DFT results

| Crystal | Space group | Case | Functional | Remark | net magnetic moment μ [μB/atom] |
|---|---|---|---|---|---|
| CaNiPt3S5O3 | Cm | - | r2SCAN+rVV10 | not the ground state | 0.2 |
| SrZnNiF6 | P-31c | - | r2SCAN+U | - | 0.2 |
| Cu2NiO2 | C2/c | +−+− spin arrangement | DFT-r2SCAN | - | 0.0 |
| Ca2MnBiO6 | C2/m | - | DFT (LDA) | not the ground state | 0.3 |